First-principles data

- La2(SeO4)3 (lanthanum(III) selenate) [R-3c]: r²SCAN formation energy from the elements -1.7 eV/atom; vs lab value: La2(SeO4)3 (phase not stated): formation enthalpy -688.2 kcal/mol (298 K)